Calculated properties

BiPd4Mg (C2/m) by r²SCAN (remark: metallic, and in good metals electrons carry most of the heat) → bulk over shear modulus 4.60, longitudinal sound speed 3.86 km/s, transverse sound speed 1.59 km/s, mean sound speed 1.79 km/s, Debye temperature 208 K, minimum lattice thermal conductivity 0.60 W/(m K)
MoSnTi2S8 (Pmm2) by r²SCAN+rVV10 → volume 20 Å³ per atom
Sr2Ni6B (Fm-3m) by r²SCAN → permittivity at 633 nm (ε1) 7.4, permittivity at 633 nm (ε2) 13
Pd8Pt2NbTa (C2/m) by mBEEF → density of states within about 0.4 eV of the Fermi level 0.638 states/eV per atom
Sn3GaInMg3Sb8 (P-4), (120) surface by r²SCAN → surface energy 0.6 J/m²
Bi3Ga3Zr10 (P-62m) by r²SCAN → plasma frequency 2.40 eV, rms Fermi velocity 3.14 ×10⁵ m/s, resistivity times mean free path 28.8 ×10⁻¹⁶ Ω m², lowest plasma frequency 2.11 eV, highest plasma frequency 2.88 eV, resistivity times mean free path along best axis 21.3 ×10⁻¹⁶ Ω m²
C13H22O4 (P-1) by r²SCAN+rVV10 → distance to the next valence band 0.09 eV
AlVO4 (C2/m) by HSE06, on the structure from r²SCAN+U, of the electrons alone, at long wavelengths → refractive index in HSE06 2.086, birefringence in HSE06 0.235